Br8 Na1 Np2 Rb1 (space group P-1, No. 2) by r²SCAN+rVV10 -> Np spin moment magnitude (with SOC) 3.61 Bohr magnetons, net μ_spin (SOC) 7.76 μB per formula unit
K1 Li6 O6 U1 (space group R-3m, No. 166) by r²SCAN+U -> U spin moment magnitude (with SOC) 0.84 Bohr magnetons, net μ_spin (SOC) 0.94 μB per formula unit
Ir1 O4 Rh1 (space group Cmmm, No. 65) by DFT-r2SCAN -> Ir spin moment magnitude (with SOC) 0.13 Bohr magnetons
Br6 Np1 Pb1 (space group C2/m, No. 12) by r²SCAN+rVV10 -> Np spin moment magnitude (with SOC) 2.81 Bohr magnetons, net μ_spin (SOC) 2.88 μB per formula unit
Co1 Ir1 Mg1 Zr1 (space group F-43m, No. 216) by DFT-r2SCAN -> Co spin moment magnitude (with SOC) 1.34 Bohr magnetons
Ba2LaIrO6 (space group Fm-3m) by DFT-r2SCAN -> Ir spin moment magnitude (with SOC) 0.77 Bohr magnetons, net μ_spin (SOC) 1.77 μB per formula unit
Ca2 N2 Pu1 (space group R-3m, No. 166) by r²SCAN+rVV10 -> Pu spin moment magnitude (with SOC) 3.86 Bohr magnetons
Cu3 Ni3 Pt1 (space group P6_3/m, No. 176) by DFT-r2SCAN -> Ni spin moment magnitude (with SOC) 0.66 Bohr magnetons, Pt spin moment magnitude (with SOC) 0.29 Bohr magnetons, net μ_spin (SOC) 2.05 μB per formula unit
TlAgMnCl4 (space group P21/m) by r²SCAN+U+rVV10 -> Mn spin moment magnitude (with SOC) 4.30 Bohr magnetons
Cu2U3O8(CO3)2(OH)2·4H2O (space group P-1) by r²SCAN+rVV10 -> Cu spin moment magnitude (with SOC) 0.72 Bohr magnetons, net μ_spin (SOC) 2.00 μB per formula unit
Ba3ZnPu2O9 (space group P-3m1) by DFT-r2SCAN -> Pu spin moment magnitude (with SOC) 2.57 Bohr magnetons
Br6 Cl2 Fe2 Sn1 (space group P-3, No. 147) by r²SCAN+U+rVV10 -> Fe spin moment magnitude (with SOC) 3.78 Bohr magnetons, Cl spin moment magnitude (with SOC) 0.19 Bohr magnetons